Calculated properties

[B1WC] platinum silver selenide Pt2AgSe3 (space group P-3m1, #164): unit cell volume (12 atoms) = 240.4 Å³, volume per atom = 20.03 Å³
[r²SCAN+rVV10] niobium oxyphosphate (space group C2, #5): unit cell volume = 165.5 Å³, number of atoms in the cell = 14
[r²SCAN+rVV10] CsTiAt3 (space group P6_3/mmc, #194): unit cell volume (10 atoms) = 419.6 Å³
[r2SCAN] Cd3Zn2Te4Se (space group Cm, #8): unit cell volume = 621.1 Å³, number of formula units Z = 2
[PBEsol] barium palladium sulfide BaPdS2 (space group Imma, #74): unit cell volume = 348.4 Å³, number of formula units Z = 4
[r2SCAN] Ir2Mo2Si3Ge (space group P4mm): unit cell volume = 110.1 Å³, number of formula units Z = 1
[PBE+D3(BJ)] CuAu-ordered AlGaN2: unit cell volume = 43.93 Å³, number of formula units Z = 1, volume per atom = 10.98 Å³
[r2SCAN] LaGaOS2 (space group Pbcm, #57): unit cell volume = 371.5 Å³, number of formula units Z = 4
[PBEsol] lead cadmium selenide Pb5CdSe6 (space group C2/m, #12): unit cell volume = 655.8 Å³, number of atoms in the cell = 24
[LDA] AuS2Br (space group C222_1, #20): unit cell volume (16 atoms) = 394.4 Å³, volume per atom = 24.65 Å³
[PBEsol] potassium aluminum telluride KAlTe2 (space group P4_2/m, #84): unit cell volume = 368.6 Å³, number of atoms in the cell = 8
[PBE] barium hexafluorostannate (space group R-3, #148): unit cell volume (hexagonal axes) = 378.7 Å³, number of formula units Z = 3